Simulation summary

| compound | space group | theory | mass density [g/cc] | energy above the convex hull of competing phases [meV per atom] | electronic density of states at the Fermi level N(E_F) [per eV per atom] |
|---|---|---|---|---|---|
| thorium(II) chloride (ThCl2) | P-3m1 | rev-vdW-DF2 | 6.51 | 18 | 0.46 |